First-principles data

| Crystal | Space group | System | Functional | Remark | Result |
|---|---|---|---|---|---|
| O3 Se1 Y3 | R3̄ | - | DFT-r2SCAN | - | ⟨q_Bader⟩(Y) 2.03 e; ⟨q_Bader⟩(O) -1.46 e; ⟨q_Bader⟩(Se) -1.45 e |
| Ag2 Ge1 Mg1 Te4 | I4̄2m | hole carriers | HSE06 + spin-orbit coupling | - | (PF/τ)_max (300 K, abs(S) ≥ 100 μV/K) 4.9 ×10¹⁰ W/(m K² s); (PF/τ)_max (600 K, abs(S) ≥ 100 μV/K) 18 ×10¹⁰ W/(m K² s) |
| Ba2 Ca1 F6 | Immm | F-site vacancy (V_F), Wyckoff site 4h, x = 0, y = 0.28, z = 0.5, growth conditions giving the lowest defect formation energy | r2SCAN with HSE06 band edges | further charges may be stable | defect formation energy E^f for a mid-gap Fermi level -2.59 eV |
| C₉H₁₀F₆O₅ | P2₁ | - | r2SCAN+rVV10 | - | occupation n_2p per F atom 5.3; VBM-referenced center of mass of the occupied F 2p partial DOS -5.43 eV |